Formula & Space group & Theory & Result \\
\hline
MoFeLaCaO$_6$ & Pc & r²SCANh & cell volume 240.4 Å³; number of formula units Z 2 \\
HfTiN2 & P4/mmm & r²SCAN+rVV10 & cell volume 42.35 Å³; number of atoms in the cell 4 \\
calcium stannate & R$\bar{3}$ & TM & cell volume (hexagonal axes) 405.8 Å³; number of formula units Z 6; volume per atom 13.53 Å³ \\
AuBNI & P3m1 & rev-vdW-DF2 & cell volume (4 atoms) 75.02 Å³; volume per atom 18.76 Å³ \\
Co$_4$Zr$_3$Hf & Pmmm & DFT-PBEsol & cell volume 122.6 Å³; number of formula units Z 1 \\
ordered LaAs$_{0.5}$Sb$_{0.5}$ & P4/mmm & DFT-HSE06 & cell volume (4 atoms) 129.1 Å³ \\
Mg5In4Ga2 & Pbam & DFT-r2SCAN & cell volume (22 atoms) 480.7 Å³; volume per atom 21.85 Å³ \\
BaHgSn & P63/mmc & DFT-r2SCAN & cell volume (6 atoms) 205.2 Å³ \\
Al$_2$PbMn & I4/mmm & PET-OMat-S (machine-learned potential) & cell volume 150.6 Å³; number of formula units Z 2 \\
Pt$_3$NaO$_4$ & Pm$\bar{3}$n & r²SCAN+rVV10 & cell volume (Z = 2) 183.5 Å³ \\
Hf2B3 & Cmcm & DFT-r2SCAN & cell volume 221.0 Å³; number of formula units Z 4; volume per atom 11.05 Å³ \\
MgCsRbBrCl$_3$ & I4mm & WC & cell volume (Z = 2) 432.1 Å³; volume per atom 30.87 Å³ \\
Ru$_2$BaGeAs & I4mm & DFT-PBEsol & cell volume (10 atoms) 202.2 Å³; volume per atom 20.22 Å³ \\
Al6P3As2Sb & P3m1 & GFN1-xTB (tight binding) & cell volume (12 atoms) 264.4 Å³ \\
TaAlCa$_2$O$_6$ & R$\bar{3}$ & vdW-DF3-opt2 & cell volume (hexagonal axes) 335.7 Å³; number of formula units Z 3 \\
Ga$_2$CuHf & Cmcm & DFT-r2SCAN & cell volume (16 atoms) 250.3 Å³ \\
δ′-dititanium nitride & I4$_1$/amd & DFT-PBEsol & cell volume (Z = 4) 148.1 Å³ \\
AlZn$_7$Sr$_2$ & P$\bar{4}$m2 & DFT-PBEsol & cell volume (10 atoms) 196.1 Å³ \\
Ni2In-type strontium hydride & - & AM05 & cell volume 82.52 Å³; number of formula units Z 2 \\
Gd6Rh12PdHg4 & Im-3m & PBE+U & cell volume (46 atoms) 906.2 Å³ \\
Zn$_4$YCa & Immm & DFT-r2SCAN & cell volume 246.6 Å³; number of atoms in the cell 12 \\
Ta2VCu & P42/mmc & DFT-r2SCAN & cell volume 124.4 Å³; number of atoms in the cell 8 \\
CoBeSiO$_4$ & I2$_1$2$_1$2$_1$ & r²SCAN+U & cell volume (Z = 4) 267.1 Å³ \\
wurtzite aluminum arsenide & P6$_3$mc & DFT-PBE & cell volume (4 atoms) 94.16 Å³ \\